Simulation summary

crystal & symmetry & method & total magnetic moment per formula unit [Bohr magnetons] \\
\hline
LaCoAl3 & I4mm & r2SCAN & 0.00 \\